formula; symmetry; system; theory; median mean free path (MFP) of heat-conducting phonons [nm]; median heat-carrier speed [km s⁻¹]; median relaxation time τ of the heat carriers [ps]
YCoB2; Pnma; at 600 K; DFT (r2SCAN); 40; 3.8; 11
orthorhombic SrTaO3; Pnma; at 600 K; DFT (r2SCAN); 1.9; 2.6; 0.87